Simulation summary

Compound, Symmetry, Theory, Remark, Wavenumber of the most intense Raman band in the 120–400 cm⁻¹ region [cm-1]
monoclinic Hg2SO4, "P2/c, no. 13", r²SCAN+rVV10, with a line 73% as strong at 189 cm⁻¹, 148